## Nb2PtSe4S2 (C2/m)
r²SCAN+rVV10 results
G: 23.9 GPa
Young's modulus: 60.8 GPa
negative ratio of transverse to axial strain: 0.27
crystal density: 6.63 g cm⁻³
inverse volume compressibility: 35.2 GPa
universal elastic anisotropy index: 3.6

## Zr2Ni3AuAl2 (P3m1)
DFT (r2SCAN) results
G: 75.7 GPa
Young's modulus: 196 GPa
negative ratio of transverse to axial strain: 0.29
crystal density: 8.19 g cm⁻³
inverse volume compressibility: 159 GPa
universal elastic anisotropy index: 0.08